SmSI (R-3m) by optB86b-vdW (remark: 4f moments left out) -> total magnetic moment 0.00 μB per formula unit
LiNi2Cl6 (Fdd2, #43) by PBE -> total magnetic moment 0.00 μB per formula unit
Ag3Al2Si3BO12 (C2) by HSE06 -> total magnetic moment 0.00 μB per formula unit
Pd4GaSn (Pnma) by r²SCAN -> total magnetic moment 0.00 μB per formula unit
Hf3Fe (P4/mmm) by MS0 (remark: another spin order may be lower) -> total magnetic moment 0.71 μB per formula unit
Pd3As2Se (P63/mmc) by r²SCAN -> total magnetic moment 0.00 μB per formula unit
KNaV2N4 (I-4, #82) by r2SCAN+rVV10 -> total magnetic moment 0.00 μB per formula unit
LuZnBe(PO4)F4 (I-4m2, #119) by r²SCAN -> total magnetic moment 0.00 μB per formula unit